According to r2SCAN, Sc4FeCu3 in P4/mmm has a unit cell volume of 134.7 Å³ and a number of formula units Z of 1.

At the HSE06 level, orthorhombic CsLaCdSe3 in Cmcm shows a unit cell volume (24 atoms) of 840.5 Å³.

At the PBE level, face-centered cubic platinum shows a unit cell volume of 62.50 Å³ and a number of atoms in the cell of 4.

According to r2SCAN, orthorhombic LiCrH2O in Imm2 has a unit cell volume of 93.40 Å³ and a number of atoms in the cell of 10.

At the r2SCAN level, monoclinic Ca3MoO5 in Cc shows a unit cell volume of 472.7 Å³ and a number of formula units Z of 4.

According to PET-OMat-S (machine-learned potential), tetragonal YGaN2 in P4/mmm has a unit cell volume (4 atoms) of 51.39 Å³.

At the r2SCAN level, hexagonal Mg3La3PdAu2 in P-62m shows a unit cell volume of 225.3 Å³ and a number of atoms in the cell of 9.

At the PBE level, tetragonal CaMnAsBi in I4/mmm shows a unit cell volume of 391.5 Å³ and a number of atoms in the cell of 16.

At the vdW-DF3-opt1 level, rhombohedral ordered Cd0.2Zn0.8S0.2Se0.8 in R3m shows a unit cell volume (hexagonal axes, 30 atoms) of 687.6 Å³.

According to PET-MAD-S 1.6 (machine-learned potential), tetragonal ScHfTi2P2 in I4mm has a unit cell volume (Z = 2) of 193.4 Å³.

At the PBE level, trigonal GdScO3 (gadolinium scandium oxide) in P3m1 shows a unit cell volume of 64.98 Å³ and a number of formula units Z of 1.

At the r2SCAN level, Heusler Ni2TiGa shows a unit cell volume of 199.7 Å³, a number of formula units Z of 4 and a volume per atom of 12.48 Å³.

At the r2SCAN+rVV10 level, orthorhombic SiOF2 in Pnna shows a unit cell volume of 257.1 Å³ and a number of formula units Z of 4.

According to r2SCAN, Heusler Pd2ZrAl has a unit cell volume of 265.0 Å³, a number of formula units Z of 4 and a volume per atom of 16.56 Å³.

At the PBEsol level, hexagonal Zr3C2P in P6_3/mmc shows a unit cell volume (Z = 2) of 173.6 Å³ and a volume per atom of 14.46 Å³.

At the r2SCAN+D3(BJ) level, tetragonal NbRhAu in I4mm shows a unit cell volume (Z = 2) of 96.87 Å³.

According to PBEsol, monoclinic Al2RuFeO6 in C2/m (remark: doubtful) has a unit cell volume (Z = 2) of 225.3 Å³.

According to PBEsol, BaSr2CaZn in P4/mmm has a unit cell volume (5 atoms) of 225.8 Å³ and a volume per atom of 45.15 Å³.

According to r2SCAN+U, orthorhombic AgMn2F5 in Imm2 has a unit cell volume (Z = 2) of 214.4 Å³.

At the HSEsol level, tetragonal SrCuF4 in I4/mcm shows a unit cell volume (24 atoms) of 331.4 Å³.

According to SCAN, hexagonal-diamond germanium has a unit cell volume of 91.70 Å³, a number of atoms in the cell of 4 and a volume per atom of 22.93 Å³.

According to r2SCAN, Li2Pt2Ga in Immm has a unit cell volume (10 atoms) of 156.8 Å³ and a volume per atom of 15.68 Å³.

At the LDA level, trigonal MgHgCdTe3 in P3m1 shows a unit cell volume (12 atoms) of 402.4 Å³.

At the SevenNet-0+D3(BJ) (machine-learned potential) level, monoclinic C8H2Br4O4 in C2/m shows a unit cell volume (Z = 2) of 622.4 Å³.